With MACE-MPA-0+D3(BJ) (machine-learned potential), we obtain for Cs₂SiGeH₆ (Pm, no. 6) (remark: doubtful: it relaxed to a cell whose proportions differ from the given one's by over 8%) a volume of the unit cell of 199.4 Å³, a number of formula units Z of 1 and a volume per atom of 19.94 Å³. Calculations on InGa₂As₃ (I-4m2, no. 119) with PET-OMAD-S (machine-learned potential) yield a unit-cell volume (Z = 2) of 294.0 Å³ and a volume per atom of 24.50 Å³. Calculations on hcp Ag (P63/mmc) with mBEEF yield a unit cell volume (2 atoms) of 34.98 Å³. With DFT (PBEsol), we obtain for TaNbCo₃Ni (R3m, no. 160) a unit cell volume (hexagonal axes, Z = 3) of 221.1 Å³. Calculations on LiCaTlPb (F-43m, no. 216) with DFT (r2SCAN) yield a conventional cell volume (Z = 4) of 416.5 Å³. With r²SCAN+rVV10, we obtain for Na₃Ba₄SiO (I4/mcm, no. 140) a unit cell volume of 1418 Å³, a number of formula units Z of 4 and a volume per atom of 39.39 Å³. With DFT (PBE), we obtain for ScCoSi₃ (Cmmm, no. 65) a unit cell volume of 305.4 Å³ and a number of atoms in the cell of 20. With DFT (PBEsol), we obtain for Cs₂InBr₅ (P4/mmm, no. 123) a unit cell volume (8 atoms) of 318.2 Å³. Calculations on CsTl₄Cl₅ (R-3m, no. 166) with DFT (r2SCAN) yield a cell volume (hexagonal axes, 30 atoms) of 1042 Å³. With MACE-MPA-0 (machine-learned potential), we obtain for ZnGeO2 (Pm) a volume of the conventional unit cell (8 atoms) of 126.5 Å³. Calculations on Ba₂Pd₄P₂SbAs (I4mm, no. 107) with MACE-MPA-0 (machine-learned potential) yield a unit-cell volume of 454.9 Å³ and a number of formula units Z of 2. With r²SCAN+rVV10, we obtain for BaHfSe₃ (Pnma, no. 62) a volume of the conventional unit cell of 541.0 Å³ and a number of atoms in the cell of 20.